First-principles data

Ba3Br2S4 (C2/c) | r2SCAN+rVV10 | electron DOS effective mass: 3.0 m_0 | conduction band effective density of states N_c at room temperature: 1.3e+20 cm^-3 | splitting between the lowest and second-lowest conduction bands: 0.12 eV | hole effective mass m_p*: 2.3 m_0 | m_h* (DOS): 2.6 m_0 | hole effective density of states (Nv) at room temperature: 1e+20 cm^-3
Cr2Na3S6Sc (C2/m) | r2SCAN shifted to the HSE06 gap | long-wavelength index of refraction: 2.47 | clamped-ion dielectric permittivity ε(∞): 6.11 | real refractive index (589 nm): 2.68 | birefringence Δn at long wavelengths: 0.236 | Δn at 589 nm: 0.340 | Abbe number V_d: 7.5
SbScSe3 (R3m) | HSE06 + spin-orbit coupling | intrinsic a-axis conductivity per unit relaxation time (σ_a/τ) at T = 600 K: 0.00029 ×10¹⁸ per Ω m s | intrinsic a-axis conductivity per unit relaxation time (σ_a/τ) at T = 900 K: 0.013 ×10¹⁸ per Ω m s | undoped electrical conductivity over relaxation time along the c axis at 600 K: 0.00028 ×10¹⁸ per Ω m s | undoped electrical conductivity over relaxation time along the c axis at 900 K: 0.011 ×10¹⁸ per Ω m s
C8H6F3IO6S (P-1) | r2SCAN+rVV10 | S-site V_zz: -1.35 ×10²¹ V/m² | EFG asymmetry parameter η at the S site: 0.99 | magnitude of e²qQ/h at the S site: 2.26 MHz | frequency of the uppermost S NQR line: 1.30 MHz | I-site V_zz: -139 ×10²¹ V/m² | EFG asymmetry parameter η at the I site: 0.70